DFT results

With LDA, we obtain for Al2GaBN4 (space group I-42m) a harmonic mean of the directional hole effective masses of 0.633 m₀.
With PBEsol, we obtain for ordered Si2.5Ge0.5N4 (space group Cc) (+4.5% shear, axes [001] and [010]) (remark: doubtful) a harmonic mean of the directional hole effective masses of 1.373 m₀.